P63/mmc Ti(0001) on F-43m InAs(110), fit 2
functional: r²SCAN+rVV10
shortest distance across: 2.46 Å
interface dipole: 0.657 eV

ordered Sc0.5In0.5N (R3m)
functional: r²SCAN
volume: 15.0 Å³ per atom

Cs3Pa2Se5F2 (I4/mmm)
functional: r²SCAN+rVV10
mean Bader charge (Cs): 0.83 e
mean Bader charge (Pa): 2.31 e
mean Bader charge (Se): -1.11 e
mean Bader charge (F): -0.78 e

Sr2CdO3 (Immm), on the lattice of Ca2CdO3
functional: MS2
theoretical smallest direct gap: 3.114 eV

Sr2(OH)2BrCl (P3m1)
functional: r²SCAN
electron effective mass: 0.41 electron masses

Mg2IrCu (P4/mmm)
functional: r²SCAN
formation energy: -0.26 eV per atom

ordered W0.5Mo0.5O3 (Amm2)
functional: r²SCAN
remark: signs depend on the cell's orientation
electrons' part of the Pockels coefficient (r33): 0.00 pm/V
electrons' part of the Pockels coefficient (r51): 0.18 pm/V
electrons' part of the Pockels coefficient (r23): -0.05 pm/V
electrons' part of the Pockels coefficient (r42): -0.06 pm/V
electrons' part of the Pockels coefficient (r13): 0.12 pm/V

Be5GeAs2Se4 (P-4m2)
functional: r²SCAN+rVV10
volume: 17.9 Å³ per atom

VTe3 (P21/c)
functional: HSE
theoretical band gap: 0.89 eV

P-31m InSiTe3(0001) on P63mc InN(0001)A
functional: r²SCAN+rVV10 with HSE06 band edges
valence offset (film less substrate): 0.96 eV
conduction offset (film less substrate): 1.15 eV

BaRh2GaSn (I4mm)
functional: r²SCAN
formation energy: -0.69 eV per atom

UCo2 (Fd-3m)
functional: r²SCAN
unscreened plasma energy of free electrons: 3.12 eV
plasmonic quality −ε1/ε2 at 633 nm: 0.11
sunlight absorbed by an opaque piece: 34 %
daylight through a 10 nm film: 12 %
mean interband ε2 from 800 to 2500 nm: 72

CsLiMnCl6 (P312)
functional: r²SCAN+U+rVV10 shifted to the HSE06 gap
refractive index at long wavelengths: 1.88
electronic permittivity: 3.54
refractive index at 589 nm: 2.09
birefringence at long wavelengths: 0.031
birefringence at 589 nm: 0.079
onset of direct absorption at 1 per μm: 2.41 eV

Ag2AuIn (I-4m2)
functional: r²SCAN
states at Fermi level with spin-orbit coupling: 0.27 per eV per atom

P-4m2 AlInAs2(001) [zincblende (100)] on I-42d CuAlTe2(001), fit 4
functional: HSE
remark: not checked against measurements
valence offset (film less substrate): -0.57 eV
conduction offset (film less substrate): -1.27 eV

NaSrLaBr6 (P3), neutral vacancy on the Br sublattice (V_Br) (next to 8 Br, 2 La, 1 Na and 1 Sr), 27-atom simulation cell
functional: r²SCAN+D3(BJ)
net spin moment of the cell: 1 μB
largest spin moment on one atom: 0.233 μB

Ti3NbIn2C2 (P3m1), (10-10)-oriented surface
functional: r²SCAN
surface energy: 1.90 J/m²

C40 VSi2
functional: HSE
remark: without LO-TO splitting
highest zone-center phonon: 449 cm⁻¹

Pr2Mn2O3Se2 (I4/mmm)
functional: r²SCAN
electron density of states mass: 1.1 m_e
effective density of conduction states at 300 K: 3e+19 per cm³
distance to the next conduction band of its spin: 0.96 eV
hole mass: 1.6 m_e
hole density of states mass: 4.0 m_e
effective density of valence states at 300 K: 2e+20 per cm³

Ti3Pt2Zn (Pmma)
functional: r²SCAN
theoretical band gap: 0.00 eV

AgAuCuSbS4 (P222)
functional: GGA-PBEsol
lowest optical phonon at the zone centre (negative if imaginary): -52.81 cm⁻¹

MgCoTeO6 (P-31c)
functional: r²SCAN+U
field gradient Vzz (Mg): -0.30 ×10²¹ V/m²
field gradient's asymmetry (Mg): 0.01
quadrupole coupling size (Mg): 1.42 MHz
highest NQR line (Mg): 0.427 MHz
field gradient Vzz (Co): 13.6 ×10²¹ V/m²
field gradient's asymmetry (Co): 0.01

NiPtCuGa (Pmmm)
functional: r²SCAN
resistivity times mean free path along worst axis: 22.4 ×10⁻¹⁶ Ω m²

SrAl2GeO6 (C2/c), Ni substituting for Al (Ni_Al)
functional: r²SCAN with HSE06 band edges
zero phonon line (hole capture at charge -1): 3.02 eV
relaxation energy (hole capture at charge -1): 1.15 eV
mean phonon energy (hole capture at charge -1): 68 meV
lower bound on the Huang Rhys factor (hole capture at charge -1): 16.7
classical barrier to nonradiative capture (hole capture at charge -1): 0.77 eV
emission peak if radiative (hole capture at charge -1): 1.88 eV